{"compound": "RbFeO3", "space_group": "Pnma", "method": "r²SCAN", "conventional cell volume [Å³]": 343.0, "number of formula units Z": 4}
{"compound": "In2Ga5AlP8", "space_group": "P3m1", "method": "PBEsol", "volume of the unit cell [Å³]": 342.5, "number of atoms in the cell": 16, "volume per atom [Å³]": 21.40}
{"compound": "Ag4Ir3W(SO4)8", "space_group": "P-1, No. 2", "method": "r2SCANh", "conventional cell volume [Å³]": 611.0, "number of formula units Z": 1}
{"compound": "K3AlF6", "space_group": "Fm-3m", "method": "r²SCAN", "conventional cell volume (40 atoms) [Å³]": 624.4, "volume per atom [Å³]": 15.61}